Task: estimate the r2SCAN+U result for SnV2O5 (C2/c).
Answer: lead of the best altermagnetic order over the best other -37.6 meV per magnetic atom

Q: What does r2SCAN+U give for NiTiTeO6 (P42nm)?
A: The lead of the best altermagnetic order over the best other is -5.3 meV per magnetic atom.